Simulation summary

1. cubic Bi12CoO20 in I23: r²SCAN+U and HSE06 (remark: signs depend on the cell's orientation) piezoelectric strain coefficient d14 -52.1 pC/N
2. doubly ordered perovskite NaYNiWO6: r²SCAN+U and HSE06 (remark: signs depend on the cell's orientation) piezoelectric strain coefficient d34 6.8 pC/N, piezoelectric strain coefficient d36 0.0 pC/N
3. tetragonal PtAlTaO6 in P42nm: r2SCAN (remark: signs depend on the cell's orientation) piezoelectric strain coefficient d15 2.1 pC/N, piezoelectric strain coefficient d31 0.9 pC/N, piezoelectric strain coefficient d33 -2.2 pC/N
4. trigonal BaMnSnF6 in P3: r²SCAN+U and HSE06 (remark: signs depend on the cell's orientation) piezoelectric strain coefficient d11 22.3 pC/N, piezoelectric strain coefficient d14 -0.9 pC/N, piezoelectric strain coefficient d15 -14.8 pC/N, piezoelectric strain coefficient d22 1.9 pC/N, piezoelectric strain coefficient d31 -0.1 pC/N, piezoelectric strain coefficient d33 -9.6 pC/N
5. chalcopyrite LiAlTe2: r²SCAN+rVV10 and r²SCAN (remark: signs depend on the cell's orientation) piezoelectric strain coefficient d14 2.4 pC/N, piezoelectric strain coefficient d36 5.8 pC/N
6. TlTbP2Se6 in P21: r²SCAN+rVV10 and r²SCAN (remark: signs depend on the cell's orientation) piezoelectric strain coefficient d34 -3.3 pC/N, piezoelectric strain coefficient d36 -1.0 pC/N
7. Cs2Hg3I8·H2O in Cm: r²SCAN+rVV10 and r²SCAN (remark: signs depend on the cell's orientation) piezoelectric strain coefficient d11 -4.0 pC/N, piezoelectric strain coefficient d12 0.9 pC/N, piezoelectric strain coefficient d13 2.9 pC/N, piezoelectric strain coefficient d15 -0.7 pC/N, piezoelectric strain coefficient d24 -12.0 pC/N, piezoelectric strain coefficient d26 16.3 pC/N
8. tetragonal ordered Hg0.5Cd0.5S in I-42d: r²SCAN+rVV10 and r²SCAN (remark: signs depend on the cell's orientation) piezoelectric strain coefficient d14 22.1 pC/N, piezoelectric strain coefficient d36 25.0 pC/N
9. triclinic MgV5O10 in P1: r²SCAN+U and HSE06 (remark: signs depend on the cell's orientation) piezoelectric strain coefficient d31 -0.3 pC/N, piezoelectric strain coefficient d32 -0.4 pC/N, piezoelectric strain coefficient d33 -1.5 pC/N, piezoelectric strain coefficient d34 -0.2 pC/N, piezoelectric strain coefficient d35 2.6 pC/N, piezoelectric strain coefficient d36 3.0 pC/N
10. tetragonal K2SrP4O12 in I-4: r2SCAN (remark: signs depend on the cell's orientation) piezoelectric strain coefficient d14 8.3 pC/N, piezoelectric strain coefficient d15 4.0 pC/N, piezoelectric strain coefficient d31 0.2 pC/N, piezoelectric strain coefficient d36 8.0 pC/N
11. MgV4O8 in Pm: r²SCAN+U and HSE06 (remark: signs depend on the cell's orientation) piezoelectric strain coefficient d11 0.5 pC/N, piezoelectric strain coefficient d12 -2.3 pC/N, piezoelectric strain coefficient d13 1.7 pC/N, piezoelectric strain coefficient d15 -1.4 pC/N, piezoelectric strain coefficient d24 -2.3 pC/N, piezoelectric strain coefficient d26 -13.8 pC/N
12. orthorhombic LiNdTi2O6 in Pmc21: r2SCAN (remark: signs depend on the cell's orientation) piezoelectric strain coefficient d15 -16.9 pC/N, piezoelectric strain coefficient d24 -61.9 pC/N, piezoelectric strain coefficient d31 9.6 pC/N, piezoelectric strain coefficient d32 -2.0 pC/N, piezoelectric strain coefficient d33 -25.0 pC/N